[r²SCAN+U] Co4Nd2Ba2O11 in P2/m, No. 10: CIELAB lightness = 54, color coordinate a* = 1, color parameter b* = 0.00, C* = 1
[r²SCAN] Ti12Nb6Ir in R-3: CIELAB lightness = 83, color coordinate a* = 0.00, color parameter b* = 2, C* = 2